Computed values

Sb2Se3 in C2/m
functional: PBE+D3(BJ)
volume of the unit cell (Z = 4): 522.0 Å³

Mg4Ag3PtSb4 in P-43m
functional: DFT (r2SCAN)
cell volume V: 267.8 Å³
number of atoms in the cell: 12

ZnPd3 in P63/mmc
functional: r²SCAN+rVV10
unit-cell volume (8 atoms): 114.9 Å³
volume per atom: 14.37 Å³

Zn2SnTe2Se2 in P2
functional: DFT (r2SCAN)
unit cell volume (7 atoms): 202.7 Å³
volume per atom: 28.95 Å³

Sc3In2AgSe8 in R3m
functional: DFT-PBEsol
unit cell volume (hexagonal axes, Z = 3): 1049 Å³

fluorite-type lead fluoride
functional: DFT (r2SCAN)
unit cell volume (12 atoms): 207.6 Å³

Ba2TiNbS6 in P-3m1
functional: DFT-PBEsol
unit cell volume: 222.5 Å³
number of formula units Z: 1

Ta3Cu2 in I4/mmm
functional: DFT (r2SCAN)
cell volume: 155.7 Å³
number of atoms in the cell: 10

Sc3Al in P63/mmc
functional: DFT (r2SCAN)
unit cell volume: 174.5 Å³
number of atoms in the cell: 8

BaGdCuO2(BO3) in P4bm
functional: DFT (r2SCAN)
unit cell volume: 222.5 Å³
number of formula units Z: 2

Ag12SnSb3 in Fmm2
functional: DFT-PBEsol
unit-cell volume: 1184 Å³
number of formula units Z: 4
volume per atom: 18.50 Å³

TaSb in P-6m2
functional: DFT (r2SCAN)
cell volume: 42.02 Å³
number of atoms in the cell: 2

Cs24LaPr7Sb16O48 in P-3m1
functional: DFT (r2SCAN)
unit-cell volume: 2245 Å³
number of formula units Z: 1

orthorhombic silicon disulfide in Ibam
functional: PBEsol+D3(BJ)
remark: doubtful: it relaxed to a cell whose proportions differ from the given one's by over 8%
cell volume (12 atoms): 263.2 Å³
volume per atom: 21.94 Å³

BiSF in P4/nmm
functional: PET-OMAD-S+D3(BJ) (machine-learned potential)
cell volume (6 atoms): 102.4 Å³
volume per atom: 17.07 Å³

K2Ag8Te3Se3 in Pmm2
functional: MACE-MPA-0 (machine-learned potential)
conventional cell volume: 426.6 Å³
number of formula units Z: 1
volume per atom: 26.66 Å³

YSc2InN4 in P4mm
functional: DFT (r2SCAN)
unit cell volume: 101.2 Å³
number of formula units Z: 1

Ca6HfSe5S3 in Fmm2
functional: hybrid DFT (HSE06)
unit cell volume: 1572 Å³
number of formula units Z: 4

ZrSe2Br2 in C2/m
functional: HSE06+D3
cell volume V: 568.2 Å³
number of atoms in the cell: 20

chromium hexacarbonyl (CrC6O6) in Pnma
functional: rev-vdW-DF2
cell volume: 784.2 Å³
number of formula units Z: 4

MgVPCl in P4/mmm
functional: SevenNet-l3i5 (machine-learned potential)
remark: doubtful: it relaxed to a cell whose proportions differ from the given one's by over 8%
unit cell volume (Z = 1): 75.43 Å³
volume per atom: 18.86 Å³

cubic LiRhO2
functional: MACE-MPA-0 (machine-learned potential)
unit cell volume (Z = 16): 634.4 Å³

HfZrGe2O8 in I-4
functional: MACE-MPA-0 (machine-learned potential)
cell volume: 257.2 Å³
number of formula units Z: 2

In4AlP3Sb2 in I-4m2
functional: PET-OMat-S (machine-learned potential)
unit cell volume (20 atoms): 580.9 Å³
volume per atom: 29.04 Å³

Ga2TeSe in R3m
functional: optB88-vdW
unit-cell volume (hexagonal axes, 12 atoms): 349.7 Å³

ScInO3 in Pm-3m
functional: DFT (r2SCAN)
cell volume V: 65.02 Å³
number of atoms in the cell: 5

MnCr2VO8 in Imm2
functional: r²SCAN+U
unit-cell volume: 229.4 Å³
number of formula units Z: 2

Hg3Te3SO12 in P-1
functional: r²SCAN+rVV10
volume of the unit cell: 587.9 Å³
number of atoms in the cell: 38

Cu8Ti2Pt in C2/m
functional: DFT-PBEsol
cell volume (22 atoms): 276.3 Å³

MgRh2SnO6 in R3
functional: DFT (r2SCAN)
unit cell volume (hexagonal axes, Z = 3): 326.7 Å³

In2B2As3Sb in Cm
functional: MACE-MPA-0 (machine-learned potential)
remark: doubtful: it relaxed to a cell whose proportions differ from the given one's by over 8%
unit cell volume: 345.6 Å³
number of atoms in the cell: 16

CoMnF6 in P2/c
functional: r²SCAN+U
unit cell volume: 194.7 Å³
number of formula units Z: 2
volume per atom: 12.17 Å³